First-principles data

At the MS0 level, Cd1 K1 Na1 S4 Sn1 (No. 82) shows a cell volume V (Z = 2) of 435.8 Å³.
According to optB88-vdW, GeTiO3 (P4mm) has a cell volume V (5 atoms) of 63.64 Å³.
According to PET-MAD-S 1.6 (machine-learned potential), Ge1 S2 (No. 43) (remark: doubtful: it relaxed to a cell whose proportions differ from the given one's by over 8%) has a cell volume V of 1932 Å³, a number of atoms in the cell of 72 and a volume per atom of 26.84 Å³.
According to AM05, Pt2 Sc3 Sn3 (No. 189) has a cell volume V of 159.0 Å³ and a number of atoms in the cell of 8.
At the r²SCAN level, Li3Mg4Cu (P4/mmm) shows a cell volume V of 149.8 Å³, a number of atoms in the cell of 8 and a volume per atom of 18.72 Å³.
At the PET-OMat-S (machine-learned potential) level, alpha-Sn shows a cell volume V of 294.7 Å³ and a number of atoms in the cell of 8.
According to LDA, Se6 Sn1 Ta1 Ti1 (No. 156) has a cell volume V of 195.6 Å³ and a number of atoms in the cell of 9.
According to GGA-PBE, CoPb2TeO6 (Fm-3m) (remark: not the ground state) has a cell volume V (Z = 4) of 530.5 Å³.
At the PBEsol+U level, Ag1 Al1 Cu1 In1 Te4 (No. 82) shows a cell volume V (Z = 2) of 475.9 Å³ and a volume per atom of 29.74 Å³.
According to GGA-PBEsol, C1 Hf2 N5 V4 (No. 156) has a cell volume V (12 atoms) of 114.4 Å³.
At the HSE level, L12 Ni3Pd shows a cell volume V of 50.87 Å³ and a number of atoms in the cell of 4.
According to GGA-PBEsol, Ge1 Pt5 Si3 (No. 38) has a cell volume V (Z = 2) of 275.6 Å³.
At the SevenNet-0 (machine-learned potential) level, Si4 Ti1 Zr1 (No. 6) shows a cell volume V of 94.34 Å³ and a number of formula units Z of 1.
According to r2SCAN+D3(BJ), In2GaAlSb4 (Pmm2) has a cell volume V (8 atoms) of 252.7 Å³.
According to r2SCAN-L, Mo1 Pb2 Ti3 (No. 65) has a cell volume V (Z = 2) of 225.1 Å³.
According to r²SCAN, Fe5 V6 W1 (No. 71) has a cell volume V (Z = 2) of 312.2 Å³ and a volume per atom of 13.01 Å³.